r2SCAN meta-GGA gives SnLi [No. 51] a volume of the conventional unit cell of 82.32 Å³, a number of formula units Z of 2 and a volume per atom of 20.58 Å³. r2SCAN meta-GGA predicts that SiGe [No. 164] has a volume of the conventional unit cell of 85.38 Å³, a number of formula units Z of 2 and a volume per atom of 21.35 Å³. DFT (PBE) predicts that NbHfTiN₃ [No. 156] has a volume of the conventional unit cell (Z = 1) of 64.40 Å³. r2SCAN meta-GGA gives ordered CuTe₀.₂S₀.₈ [No. 6] a volume of the conventional unit cell (20 atoms) of 367.4 Å³.